orthorhombic niobium digermanide in Pnma, No. 62 / LDA / total magnetic moment: 0.00 μB per formula unit
MoPt2-type VPt2 / r²SCAN (remark: in its own antiferromagnetic order) / total magnetic moment: 0.00 μB per formula unit
tetragonal KAgMnS2 in I-4m2, No. 119 / GGA-PBEsol (remark: not the ground state) / total magnetic moment: 5.0 μB per formula unit
rhombohedral ScAsTe3 in R3m, No. 160 / HSE06+D3 / total magnetic moment: 0.00 μB per formula unit
orthorhombic CaZnGeO4 in Pnma, No. 62 / r²SCAN / total magnetic moment: 0.00 μB per formula unit
cubic Co3PtN in Pm-3m, No. 221 / r²SCAN+SOC / total magnetic moment: 5.50 μB per formula unit
cubic magnesium selenite in P2_13, No. 198 / GGA-PBE / total magnetic moment: 0.00 μB per formula unit
hexagonal TmNi4B in P6/mmm, No. 191 / r²SCAN (remark: 4f moments left out) / total magnetic moment: 0.00 μB per formula unit